crystal; space group; theory; result
hexagonal MoVB4; P6/mmm; rVV10; "unit-cell volume 50.42 Å³; number of atoms in the cell 6; volume per atom 8.404 Å³"
rhombohedral Cs2K2CdP2; R-3m; r2SCAN+rVV10; "unit-cell volume (hexagonal axes) 840.0 Å³; number of atoms in the cell 21"